Computed values

| Compound | Symmetry | System | Theory | Remark | Result |
|---|---|---|---|---|---|
| Zn(OH)2 | P212121 | neutral H vacancy, site 4a at 0.03 0.14 0.84, H-rich | r2SCAN | - | unrelaxed defect formation energy 3.03 eV; net moment change 1 μ_B |
| Ga<sub>2</sub>InSb<sub>3</sub> | Cc | neutral V<sub>Sb</sub> center, site 4a at 0.37 0.41 0.11, Sb-rich | r2SCAN+rVV10 | - | unrelaxed defect formation energy 3.32 eV |
| TlSe-type GaInTe<sub>2</sub> | I4/mcm | neutral V<sub>Te</sub> center, Te-rich | r2SCAN+rVV10 | Another defect let the crystal relax to a form that is 18 meV per atom lower, so the crystal is unstable at 0 K, and these numbers are for the undistorted form | unrelaxed defect formation energy 2.75 eV |
| GaIn<sub>3</sub>Sb<sub>4</sub> | P-43m | neutral V<sub>Ga</sub> center, Ga-rich | r2SCAN+rVV10 | - | unrelaxed defect formation energy 2.68 eV |
| V2Se3 | P21/m | neutral Se vacancy, site 2e at 0.74 0.25 -0.0, Se-rich | r2SCAN | - | unrelaxed defect formation energy 3.14 eV; net moment change 1.7 μ_B |
| Ca<sub>6</sub>O<sub>8</sub>Sn | Fm-3m | neutral V<sub>Sn</sub> center, Sn-rich | r2SCAN | - | unrelaxed defect formation energy 11.77 eV; net moment change 4 μ_B |
| SrTiO3 | P4mm | neutral Sr vacancy, Sr-rich | r2SCAN | - | unrelaxed defect formation energy 10.35 eV; net moment change 0.0 μ_B |
| MgSe<sub>4</sub>Zn<sub>3</sub> | P-43m | neutral V<sub>Zn</sub> center, Zn-rich | r2SCAN | - | unrelaxed defect formation energy 4.13 eV |
| CaCu<sub>3</sub>Ru<sub>4</sub>O<sub>12</sub> (calcium copper ruthenate) | Im-3 | neutral V<sub>Ru</sub> center, Ru-rich | r2SCAN | - | unrelaxed defect formation energy 4.30 eV; net moment change 2 μ_B |
| Hf5Al3N | P63/mcm | neutral N vacancy, N-rich | r2SCAN | - | unrelaxed defect formation energy 4.03 eV |
| BaTiSe3 | P63/mmc | neutral Se vacancy, Se-rich | r2SCAN+rVV10 | Another defect let the crystal relax to a form that is 11 meV per atom lower, so the crystal is unstable at 0 K, and these numbers are for the undistorted form | unrelaxed defect formation energy 2.02 eV |
| S<sub>2</sub>SnTa | P6<sub>3</sub>/mmc | neutral V<sub>S</sub> center, S-rich | r2SCAN | - | unrelaxed defect formation energy 4.13 eV; net moment change 0.0 μ_B |
| O<sub>7</sub>STe<sub>2</sub> | Pmn2<sub>1</sub> | neutral V<sub>S</sub> center, S-rich | r2SCAN+rVV10 | - | unrelaxed defect formation energy 14.37 eV; net moment change 2 μ_B |
| Mn5Si3-type Si<sub>3</sub>Y<sub>5</sub> | - | neutral V<sub>Y</sub> center, site 4d at 1/3 2/3 0, Y-rich | r2SCAN | - | unrelaxed defect formation energy 2.98 eV |
| C<sub>3</sub>NTa<sub>6</sub> | R3 | neutral V<sub>N</sub> center, N-rich | r2SCAN | - | unrelaxed defect formation energy 2.66 eV; net moment change 0.0 μ_B |
| Ge<sub>6</sub>Rh<sub>7</sub>Sc<sub>4</sub> | Im-3m | neutral V<sub>Rh</sub> center, site 12d at 0.25 0 0.5, Rh-rich | r2SCAN | - | unrelaxed defect formation energy 2.28 eV; net moment change 0.0 μ_B |
| Ta<sub>2</sub>C (ditantalum carbide) | Pnnm | neutral V<sub>C</sub> center, C-rich | r2SCAN | - | unrelaxed defect formation energy 3.05 eV; net moment change 0.0 μ_B |
| C-type lanthanum sesquioxide | - | neutral V<sub>La</sub> center, site 24d at 0.28 0 0.25, La-rich | r2SCAN | - | unrelaxed defect formation energy 15.08 eV; net moment change 1 μ_B |
| O<sub>6</sub>Ru<sub>2</sub>Sr | P-31m | neutral V<sub>Ru</sub> center, Ru-rich | r2SCAN | - | unrelaxed defect formation energy 10.69 eV |
| O<sub>16</sub>Sr<sub>2</sub>Ti<sub>7</sub> | R-3 | neutral V<sub>O</sub> center, site 6c at 0 0 0.43, O-rich | r2SCAN | - | unrelaxed defect formation energy 5.09 eV; net moment change 2 μ_B |
| Ba<sub>3</sub>GeO | Pnma | neutral V<sub>O</sub> center, O-rich | r2SCAN+rVV10 | - | unrelaxed defect formation energy 6.84 eV; net moment change 0.1 μ_B |
| Ta4NbC4 | I4/m | neutral Ta vacancy, Ta-rich | r2SCAN | - | unrelaxed defect formation energy 5.04 eV |
| Fe<sub>4</sub>P<sub>2</sub>Sc | P4<sub>2</sub>/mnm | neutral V<sub>P</sub> center, P-rich | r2SCAN | - | unrelaxed defect formation energy 3.56 eV; net moment change -0.2 μ_B |
| LaNi2P2 | I4/mmm | neutral La vacancy, La-rich | r2SCAN | - | unrelaxed defect formation energy 4.62 eV; net moment change 0.0 μ_B |